{"formula": "FeMnSe₄", "sg": "#10", "xc": "r²SCAN+rVV10", "net magnetization [T]": 0.30, "spin polarization at EF [%]": 68}
{"formula": "ZrTaAlC", "sg": "P63mc", "xc": "r2SCAN", "modulus of rigidity (G) [GPa]": 119, "Young's modulus (Y) [GPa]": 289, "ν": 0.21, "density [g cm⁻³]": 8.26, "hydrostatic bulk modulus [GPa]": 168, "Ranganathan–Ostoja-Starzewski anisotropy index": 0.10}
{"formula": "CoGa2Al6", "sg": "Immm", "xc": "r2SCAN", "intraband plasma frequency [eV]": 4.72, "Fermi-surface rms average of vF [×10⁵ m/s]": 8.50, "resistivity–mean free path product (ρλ) [×10⁻¹⁶ Ω m²]": 20.9, "minimum plasma frequency [eV]": 4.55, "largest principal value of ωp [eV]": 4.98, "electrical resistivity times electron mean free path (ρ·λ) for transport along the best axis [×10⁻¹⁶ Ω m²]": 19.3}
{"formula": "Al₃CoTa₂", "sg": "#166", "xc": "r2SCAN", "formation energy from the elements [eV atom⁻¹]": -0.42}
{"formula": "TiFeSi", "sg": "P-62m", "xc": "r2SCAN", "net magnetic moment μ [μB/atom]": 0.00}
{"formula": "SnSc₂Se₃S", "sg": "#8", "xc": "r2SCAN", "density [g cm⁻³]": 4.367, "avg. NN distance rNN [Å]": 2.662, "lattice constant a [Å]": 15.43, "b-axis length [Å]": 3.900, "c-axis lattice parameter [Å]": 6.679, "angle between the a and c axes of the conventional cell [degrees]": 115.4}
{"formula": "LuHPo", "sg": "#187", "xc": "r²SCAN shifted to the HSE06 gap + spin-orbit coupling", "calculated absorption onset relative to the band gap [eV]": 0.37, "lowest photon energy with direct absorption coefficient α_dir ≥ 10 μm⁻¹ [eV]": 2.49, "α_dir(589 nm) [per μm]": 5.2, "limiting efficiency of a 0.5-micrometre-thick solar cell based on the direct absorption spectrum [%]": 21.1}
{"formula": "Ba3Pd3Zn", "sg": "C2/m", "xc": "r2SCAN", "electric field gradient Vzz at Zn [×10²¹ V/m²]": 2.75, "zinc electric field gradient (EFG) asymmetry parameter": 0.36, "absolute value of the nuclear quadrupole coupling constant of zinc [MHz]": 8.11, "position of the highest-frequency peak in the zinc NQR spectrum [MHz]": 2.38}
{"formula": "Al₂SbAs", "sg": "#115", "xc": "r²SCAN + spin-orbit coupling", "remark": "The undoped crystal's own electrons and holes change the coefficient by 10 μV/K or more up to 10¹⁸ per cm³ at 900 K, and the second set's often at heavier doping and lower temperature too. Those values hang on the gap, and on giving electrons and holes the same relaxation time. r2SCAN usually makes a gap too narrow. HSE06 gives these bands a gap of 1.14 eV", "intrinsic conductivity per unit relaxation time (σ/τ) at T = 600 K [×10¹⁸ per Ω m s]": 0.00036, "intrinsic conductivity per unit relaxation time (σ/τ) at T = 900 K [×10¹⁸ per Ω m s]": 0.014}
{"formula": "PaMgF₆", "sg": "#87", "xc": "HSE06", "max abs(m) in Pa atomic spheres [μ_B]": 0.79}
{"formula": "chalcopyrite zinc silicon arsenide", "sg": "#122", "case": "Si_Zn center, under the most favorable growth conditions for the defect", "xc": "r²SCAN with HSE06 band edges", "defect formation energy ΔHD,q (q = +2, EF = EV) [eV]": -0.09, "defect formation energy ΔHD,q (q = +1, EF = EV) [eV]": 0.91, "defect formation energy ΔHD,q (q = 0, EF = EV) [eV]": 2.18, "defect formation energy ΔHD,q (q = -1, EF = EV) [eV]": 4.13, "defect formation energy ΔHD,q (q = -2, EF = EV) [eV]": 5.83}
{"formula": "MgCr2Se4", "sg": "Fd-3m", "case": "at 300 K", "xc": "r2SCAN", "size of cubic forces relative to harmonic forces in per cent for classical thermal motion": 17, "4ph percentage of the scattering rate of heat-carrying modes": 5, "coherence contribution to lattice thermal conductivity in percent": 2}
{"formula": "Zn₂TeSe", "sg": "#160", "case": "Al_Zn center, lattice site 3a (0 0 0), growth environment most favourable for its incorporation", "xc": "r²SCAN+rVV10 with HSE06 band edges", "formation energy ΔEf with the Fermi level at the center of the bandgap [eV]": 0.05}
{"formula": "Y₂Se₅", "sg": "#63", "xc": "r²SCAN+rVV10", "energy width ΔE of the hyperbolic window [eV]": 2.27, "mean ε2 over 800–2500 nm (interband only, no Drude term)": 6.3}
{"formula": "film of CuZn(110) on Ta-terminated 211 MAX-type Ta₂AlC(0001)", "xc": "r²SCAN+rVV10", "ideal work of separation (W_sep) [J m⁻²]": 4.30, "work of adhesion (limited to the metal's work of cohesion) [J m⁻²]": 3.23, "angle of contact [degrees]": 0, "interfacial separation [Å]": 2.22}
{"formula": "ZnCu₃Pd₄", "sg": "#139", "xc": "r2SCAN", "CIE L*": 83, "redness (a*)": 0.00, "b* coordinate in CIELAB colour space": 5, "C* value in CIELAB color space": 5}
{"formula": "ZnCa₂P₂", "sg": "#36", "case": "for T = 600 K", "xc": "r2SCAN", "upper cut-off frequency enclosing 50% of the integrated spectral thermal conductivity κ(ω) for 100 nm grains [cm-1]": 64, "upper cut-off frequency enclosing 90% of the integrated spectral thermal conductivity κ(ω) for 100 nm grains [cm-1]": 197}
{"formula": "MgCa₂SbN", "sg": "#123", "xc": "r2SCAN", "electric field gradient Vzz at Ca [×10²¹ V/m²]": -7.27, "calcium electric field gradient (EFG) asymmetry parameter": 0.11, "absolute value of the nuclear quadrupole coupling constant of calcium [MHz]": 7.17, "position of the highest-frequency peak in the calcium NQR spectrum [MHz]": 1.53, "electric field gradient Vzz at Mg [×10²¹ V/m²]": -4.97, "magnesium electric field gradient (EFG) asymmetry parameter": 0.00}
{"formula": "Rh₂MnCuO₅", "sg": "#187", "xc": "r²SCAN+U", "formation energy from the elements [eV atom⁻¹]": -1.17}
{"formula": "Na2Ti2Sb2O", "sg": "I4/mmm", "case": "no spin", "xc": "r²SCAN+rVV10", "calculated energy gap [eV]": 0.00}
{"formula": "MoLa₂O₆", "sg": "#142", "case": "Moᵢ center", "xc": "r²SCAN with HSE06 band edges", "charge-state transition level (0/1-) referenced to the VBM [eV]": 3.57, "charge-state transition level (0/1-) under the CBM [eV]": 0.43}
{"formula": "Sr₄SbAsO", "sg": "#107", "case": "v_Sr center, 4b site (0, 0.5, 0.16)", "xc": "r²SCAN+rVV10 with HSE06 band edges", "remark": "further charges may be stable", "zero-phonon line (ZPL) for electron capture at q = -1 [eV]": 1.35, "E_rel (e⁻ capture at q = -1) [eV]": 0.33, "average phonon energy for electron capture in charge state -1 [meV]": 23, "lower bound to the Huang-Rhys S factor for electron capture at a centre in charge state -1": 14.1, "classical ΔEb for nonradiative electron capture at charge -1 [eV]": 0.80, "PL band maximum ħω_max for radiative capture of a CBM electron in charge state -1 [eV]": 1.02}
{"formula": "C14H34N12O12S4", "sg": "P-1", "xc": "r²SCAN+rVV10", "NN H–N separation [Å]": 1.01, "NN C–H separation [Å]": 1.08, "NN C–N separation [Å]": 1.32, "distance between nearest carbon atoms [Å]": 1.39, "NN O–S separation [Å]": 1.46}
{"formula": "ZrRhPdAl", "sg": "I-4m2", "xc": "r2SCAN", "real part of the dielectric function at 633 nm": 8.0, "dielectric loss factor ε″ at 633 nm wavelength": 22}
{"formula": "HgMg₃Se₄", "sg": "#65", "xc": "PBEsol", "lowest zone-center optical phonon frequency (negative if imaginary) [cm-1]": -35.43}
{"formula": "Zn₃HgSe₄", "sg": "#31", "case": "Se_Hg center", "xc": "r²SCAN+rVV10 with HSE06 band edges", "remark": "further charges may be stable", "no. of unpaired e⁻ (charge +1)": 1, "no. of unpaired e⁻ (charge 0)": 0.00, "no. of unpaired e⁻ (charge -2)": 0.00}
{"formula": "Ni₃NaO₆", "sg": "#12", "xc": "r²SCAN+U", "formation energy from the elements [eV atom⁻¹]": -1.04}
{"formula": "21R-silicon carbide", "case": "v_C center, Wyck. 3a, frac. coords. 0 0 0.13", "xc": "r²SCAN with HSE06 band edges", "emission linewidth at 300 K for hole capture by the +1 charge state [eV]": 0.50}
{"formula": "TiVO3", "sg": "R-3", "xc": "r²SCAN+U shifted to the HSE06 gap", "calculated absorption onset relative to the band gap [eV]": 0.26, "lowest photon energy with direct absorption coefficient α_dir ≥ 10 μm⁻¹ [eV]": 1.93, "α_dir(589 nm) [per μm]": 51, "limiting efficiency of a 0.5-micrometre-thick solar cell based on the direct absorption spectrum [%]": 19.8}
{"formula": "RbDyO2", "sg": "R-3m", "case": "Rb vacancy, in the growth that favours it most", "xc": "r²SCAN with HSE06 band edges", "remark": "further charges may be stable", "defect formation energy ΔHD,q (q = 0, EF = EV) [eV]": 1.43, "defect formation energy ΔHD,q (q = -1, EF = EV) [eV]": 2.28}
{"formula": "CuZn(110) on BeO(11−20) (wurtzite structure)", "xc": "r²SCAN+rVV10", "remark": "this method failed a lab check: a work of adhesion's change between two substrates", "ideal work of separation (W_sep) [J m⁻²]": 0.40, "work of adhesion (limited to the metal's work of cohesion) [J m⁻²]": 0.40, "angle of contact [degrees]": 139}
{"formula": "Hg₄Br₃Cl₃I₂", "sg": "#42", "xc": "HSE06+D3(BJ)", "highest phonon frequency at q = 0 for the cell used in the calculation [cm-1]": 240.2}